| compound | symmetry | theory | result |
|---|---|---|---|
| C8H14Cl2Cu2N4S2 | P2_1/c | r²SCAN+rVV10 | hydrogen 1s occupation number per atom 0.6; band center ε_1s − E_VBM of occupied H states -7.00 eV; sulfur 3p occupation number per atom 4.4; band center ε_3p − E_VBM of occupied S states -3.35 eV; chlorine 3p occupation number per atom 5.7; band center ε_3p − E_VBM of occupied Cl states -2.86 eV |
| KBeVTe3 | P2_1/m | r²SCAN+rVV10 | tellurium 5p occupation number per atom 4.5; band center ε_5p − E_VBM of occupied Te states -2.66 eV |
| GdMoC2 | Pnma | r2SCAN meta-GGA | gadolinium 5d occupation number per atom 2.1; gadolinium 4f occupation number per atom 7.1; occupied Gd 4f band center relative to the Fermi level -4.27 eV; molybdenum 4d occupation number per atom 4.8; carbon 2p occupation number per atom 3.1; occupied C 2p band center relative to the Fermi level -3.32 eV |
| LiAcSbH | P3m1 | r2SCAN meta-GGA | actinium 6d occupation number per atom 2.1; actinium 5f occupation number per atom 0.4; band center ε_5f − E_VBM of occupied Ac states -1.88 eV; antimony 5s occupation number per atom 1.5; band center ε_5s − E_VBM of occupied Sb states -8.12 eV; antimony 5p occupation number per atom 4.0 |
| ThSi2-type barium digermanide | I4_1/amd | r2SCAN meta-GGA | barium 5p occupation number per atom 6.0; occupied Ba 5p band center relative to the Fermi level -13.43 eV; germanium 4s occupation number per atom 1.5; occupied Ge 4s band center relative to the Fermi level -8.23 eV; germanium 4p occupation number per atom 3.1; occupied Ge 4p band center relative to the Fermi level -2.54 eV |
| La3YCu4 | P4/mmm | r2SCAN meta-GGA | lanthanum 5d occupation number per atom 2.4; occupied La 5d band center relative to the Fermi level -1.88 eV; lanthanum 4f occupation number per atom 0.2; occupied La 4f band center relative to the Fermi level -1.42 eV; yttrium 4d occupation number per atom 2.2; occupied Y 4d band center relative to the Fermi level -1.98 eV |
| AgScCr2O8·2H2O | P-1 | r2SCAN meta-GGA | oxygen 2p occupation number per atom 4.8; band center ε_2p − E_VBM of occupied O states -3.53 eV; hydrogen 1s occupation number per atom 0.3; band center ε_1s − E_VBM of occupied H states -8.26 eV |
| CsTlWBr6 | P-31c | r²SCAN+U+rVV10 | bromine 4p occupation number per atom 5.4; band center ε_4p − E_VBM of occupied Br states -2.11 eV |
| Ru6ZnP4 | P-6m2 | r2SCAN meta-GGA | ruthenium 4d occupation number per atom 7.3; occupied Ru 4d band center relative to the Fermi level -2.89 eV; zinc 3d occupation number per atom 10; occupied Zn 3d band center relative to the Fermi level -7.50 eV; phosphorus 3p occupation number per atom 3.4; occupied P 3p band center relative to the Fermi level -5.30 eV |
| Mg(BF4)F | C2/c | r2SCAN meta-GGA | boron 2p occupation number per atom 0.8; band center ε_2p − E_VBM of occupied B states -5.46 eV; fluorine 2p occupation number per atom 5.6; band center ε_2p − E_VBM of occupied F states -2.59 eV |
| C20H22CuN4O8 | P-1 | r²SCAN+rVV10 | nitrogen 2p occupation number per atom 3.7; band center ε_2p − E_VBM of occupied N states -5.96 eV; hydrogen 1s occupation number per atom 0.6; band center ε_1s − E_VBM of occupied H states -7.06 eV; copper 3d occupation number per atom 9.2; band center ε_3d − E_VBM of occupied Cu states -2.14 eV |
| plutonium(III) selenide | Pnma | r²SCAN+rVV10 | plutonium 6d occupation number per atom 2.1; plutonium 5f occupation number per atom 5.3; occupied Pu 5f band center relative to the Fermi level -1.17 eV; selenium 4p occupation number per atom 4.4; occupied Se 4p band center relative to the Fermi level -3.09 eV |
| Sc5ZnGa4 | P4/mmm | r2SCAN meta-GGA | scandium 3d occupation number per atom 2.0; occupied Sc 3d band center relative to the Fermi level -1.88 eV; zinc 3d occupation number per atom 9.9; occupied Zn 3d band center relative to the Fermi level -7.35 eV; gallium 4s occupation number per atom 1.2; occupied Ga 4s band center relative to the Fermi level -6.74 eV |
| TiVAg | I4/mmm | r2SCAN meta-GGA | titanium 3d occupation number per atom 3.0; occupied Ti 3d band center relative to the Fermi level -1.33 eV; vanadium 3d occupation number per atom 4.0; occupied V 3d band center relative to the Fermi level -1.38 eV; silver 4d occupation number per atom 9.8; occupied Ag 4d band center relative to the Fermi level -4.98 eV |
| Ti2Fe2Rh2InGa | P-4m2 | r2SCAN meta-GGA | titanium 3d occupation number per atom 2.8; occupied Ti 3d band center relative to the Fermi level -2.09 eV; iron 3d occupation number per atom 6.8; occupied Fe 3d band center relative to the Fermi level -2.32 eV; rhodium 4d occupation number per atom 8.3; occupied Rh 4d band center relative to the Fermi level -3.03 eV |
| CsRb2SiF7 | P4/mbm | r2SCAN meta-GGA | cesium 5p occupation number per atom 5.9; band center ε_5p − E_VBM of occupied Cs states -5.44 eV; rubidium 4p occupation number per atom 6.0; band center ε_4p − E_VBM of occupied Rb states -8.11 eV; silicon 3p occupation number per atom 0.6; band center ε_3p − E_VBM of occupied Si states -5.46 eV |
| Sr2InSnN | P2_1/m | r²SCAN+rVV10 | indium 5s occupation number per atom 1.1; occupied In 5s band center relative to the Fermi level -6.41 eV; indium 5p occupation number per atom 1.9; occupied In 5p band center relative to the Fermi level -3.35 eV; tin 5s occupation number per atom 1.5; occupied Sn 5s band center relative to the Fermi level -7.38 eV |
| Zr2CuAl3 | R-3m | r2SCAN meta-GGA | zirconium 4d occupation number per atom 3.2; occupied Zr 4d band center relative to the Fermi level -1.67 eV; copper 3d occupation number per atom 9.7; occupied Cu 3d band center relative to the Fermi level -3.48 eV; aluminum 3p occupation number per atom 2.4; occupied Al 3p band center relative to the Fermi level -3.23 eV |
| Rb3Fe2H9 | P63/mmc | r2SCAN meta-GGA | rubidium 4p occupation number per atom 6.0; band center ε_4p − E_VBM of occupied Rb states -11.38 eV; iron 3d occupation number per atom 6.8; band center ε_3d − E_VBM of occupied Fe states -1.99 eV; hydrogen 1s occupation number per atom 1.3; band center ε_1s − E_VBM of occupied H states -3.52 eV |
| La3RuAu2 | Cmmm | r2SCAN meta-GGA | lanthanum 5d occupation number per atom 2.2; occupied La 5d band center relative to the Fermi level -2.38 eV; lanthanum 4f occupation number per atom 0.2; occupied La 4f band center relative to the Fermi level -1.90 eV; ruthenium 4d occupation number per atom 7.4; occupied Ru 4d band center relative to the Fermi level -1.74 eV |
| Ag2PdIrF8 | P-1 | r2SCAN meta-GGA | silver 4d occupation number per atom 9.9; band center ε_4d − E_VBM of occupied Ag states -1.25 eV; palladium 4d occupation number per atom 8.5; band center ε_4d − E_VBM of occupied Pd states -1.37 eV; iridium 5d occupation number per atom 6.5; band center ε_5d − E_VBM of occupied Ir states -3.39 eV |
| C18H10Cl2CuN4 | P-1 | r²SCAN+rVV10 | copper 3d occupation number per atom 9.3; band center ε_3d − E_VBM of occupied Cu states -2.17 eV; carbon 2p occupation number per atom 2.6; band center ε_2p − E_VBM of occupied C states -5.30 eV; nitrogen 2p occupation number per atom 3.4; band center ε_2p − E_VBM of occupied N states -4.44 eV |
| Cs2MnNbSe4 | Fddd | r²SCAN+rVV10 | cesium 5p occupation number per atom 6.0; band center ε_5p − E_VBM of occupied Cs states -9.25 eV; manganese 3d occupation number per atom 5.4; band center ε_3d − E_VBM of occupied Mn states -3.18 eV; niobium 4d occupation number per atom 4.1; selenium 4p occupation number per atom 4.8 |
| Mn3Sn3Te2O16 | Cm | r²SCAN+U | manganese 3d occupation number per atom 5.0; band center ε_3d − E_VBM of occupied Mn states -3.96 eV; tin 5s occupation number per atom 0.6; band center ε_5s − E_VBM of occupied Sn states -8.10 eV; tin 5p occupation number per atom 0.9; band center ε_5p − E_VBM of occupied Sn states -5.72 eV |